Computed values

| Compound | Space group | Method | Result |
|---|---|---|---|
| Ca2PbPtO6 | P2_1/c | DFT-r2SCAN | electrons per atom (filled shells, Pb 6s) 1.0; band centre from the valence band top (filled shells, Pb 6s) -7.92 eV; electrons per atom (filled shells, Pb 6p) 0.9; band centre from the valence band top (filled shells, Pb 6p) -4.56 eV; electrons per atom (filled shells, Pt 5d) 7.6; band centre from the valence band top (filled shells, Pt 5d) -3.74 eV |
| CaHfPt2Sn | I-4m2 | DFT-PBEsol | lowest optical phonon at the zone centre (negative if imaginary) 81.95 cm⁻¹ |
| perovskite mercury titanate | R-3c | r²SCAN+U | net moment 0.00 μB per atom |
| Rb3KTl2Cl6 | C2/m | r²SCAN+rVV10 | rms displacement along one axis at 298 K (Rb) 0.181 Å; rms displacement along one axis at 298 K (K) 0.177 Å; rms displacement along one axis at 298 K (Tl) 0.186 Å; rms displacement along one axis at 298 K (Cl) 0.188 Å |